DFT results

Mg1 Nd1 Sn1 (I4/mmm); r2SCAN meta-GGA; interband contribution to ε_2 at 0.5 eV 28; interband contribution to ε_2 at 0.75 eV 25; interband contribution to ε_2 at 1 eV 22; interband contribution to ε_2 at 1.25 eV 19; interband contribution to ε_2 at 1.5 eV 15; interband contribution to ε_2 at 2 eV 15